Simulation summary

r2SCAN+rVV10 predicts that the neutral Cu vacancy (VCu) in Hf₅Pt₂Cu₃In₃Sn₂ (space group C2) has a ΔM_tot per vacancy of 0.00 μ_B.
r²SCAN gives the neutral Nb vacancy (VNb) in Sr₅Nb₄O₁₅ (space group P3̄c1) a ΔM_tot per vacancy of 1 μ_B.
r2SCAN+rVV10 gives the neutral Hg vacancy (VHg) in cinnabar-type HgSe a ΔM_tot per vacancy of 0.00 μ_B.
r2SCAN+rVV10 predicts that the neutral Se vacancy (VSe) in Cu₂HgSnTeSe₃ (space group Cm) has a ΔM_tot per vacancy of 0.00 μ_B.
r²SCAN gives a neutral O vacancy in delafossite CuRhO2 (space group R-3m) a ΔM_tot per vacancy of 0.00 μ_B.
r2SCAN+U gives a neutral V vacancy in GaVO3 (space group P-1) a ΔM_tot per vacancy of 1 μ_B.
r²SCAN predicts that the neutral O vacancy (Vac_{O}) in Magnéli phase V₇O₁₃ has a ΔM_tot per vacancy of 2 μ_B.